Crystal & Symmetry & Method & Result \\
\hline
CoNiZn2 & I4/mmm & DFT (PBEsol) & cell volume V 90.77 Å³; number of atoms in the cell 8 \\
CoSi$_4$ & #139 & r2SCAN meta-GGA & cell volume V (Z = 2) 139.3 Å³; volume per atom 13.93 Å³ \\
CaSrSn$_2$O$_6$ & #123 & DFT (PBEsol) & cell volume V 132.2 Å³; number of formula units Z 1; volume per atom 13.22 Å³ \\
Ce & #229 & DFT-LDA & cell volume V 46.14 Å³; number of atoms in the cell 2 \\
Ti$_6$CrMnIr$_4$ & #38 & DFT (PBEsol) & cell volume V 336.4 Å³; number of atoms in the cell 24 \\
SnPbSeTe & #25 & DFT (PBEsol) & cell volume V 121.8 Å³; number of formula units Z 1; volume per atom 30.45 Å³ \\
GaAl3As2BiSb & Cm & r2SCAN50 & cell volume V 408.0 Å³; number of atoms in the cell 16; volume per atom 25.50 Å³ \\
MgPd$_2$Ag & #225 & r2SCAN meta-GGA & cell volume V 253.5 Å³; number of formula units Z 4; volume per atom 15.84 Å³ \\